formula	space group	system	theory	result	experiment
ordered AlAs₀.₇₅Sb₀.₂₅	P3m1	on the lattice of Ga4As3Sb	GFN1-xTB (tight binding)	lowest optical phonon at the zone centre (negative if imaginary) 29.78 cm⁻¹	-
MnNa₃H₆	R3̄	-	PBEsol	lowest optical phonon at the zone centre (negative if imaginary) 83.74 cm⁻¹	-
CsNaMg2P2	P4mm	-	BEEF-vdW	lowest optical phonon at the zone centre (negative if imaginary) -86.22 cm⁻¹	-
Pd₈Mn	I4/mmm	-	PBEsol	lowest optical phonon at the zone centre (negative if imaginary) 122.3 cm⁻¹	-
Co₄WMoTi₆	I4/mmm	-	HSE06	lowest optical phonon at the zone centre (negative if imaginary) 103.9 cm⁻¹	-
zinc-blende ZnS	F4̄3m	-2% uniaxial strain along [001]	PBEsol	lowest optical phonon at the zone centre (negative if imaginary) 280.0 cm⁻¹; mean electronic relative permittivity 6.067; long-wavelength refractive index (mean over directions) 2.463; birefringence (extraordinary less ordinary index) -0.022	unstrained ZnS (cubic, F-43m): electronic permittivity 5.1 (298 K); unstrained ZnS (wurtzite, P63mc): size of the birefringence 0.004 (single crystal, at 1400 nm); unstrained ZnS (zincblende, F-43m): refractive index 2.25 (at 10600 nm)
Sn3S2Se4	P3m1	+1% uniaxial strain along [0001], other dimensions held	HSE06+D3(BJ)	lowest optical phonon at the zone centre (negative if imaginary) 23.36 cm⁻¹	-
3R-TaSe2	R3m	+4.5% shear strain between [1-100] and [11-20]	HSE06+D3(BJ)	lowest optical phonon at the zone centre (negative if imaginary) 149.8 cm⁻¹	-